Computed values

* cubic Ir3CoZr4Sb4 (P-43m): LDA cell volume (Z = 1) 237.7 Å³, volume per atom 19.81 Å³
* trigonal GeSSe (P3m1): r²SCAN+rVV10 cell volume V 64.14 Å³, number of formula units Z 1
* tetragonal Mo2Ta3CN2 (I4/mmm): PBE conventional cell volume (16 atoms) 195.7 Å³
* monoclinic Ti3Be2O8 (C2/m): r²SCANh conventional cell volume (26 atoms) 243.1 Å³, volume per atom 9.350 Å³